Computed values

Compound; Space group; Theory; Volume of the unit cell [Å³]; Number of formula units Z; Volume per atom [Å³]
rock-salt SrTe; Fm-3m, No. 225; LDA; 279.1; 4; 34.88